Calculated properties

Calculations on PtSi2 (Pnnm) with optB88-vdW yield a unit cell volume of 99.21 Å³ and a number of formula units Z of 2.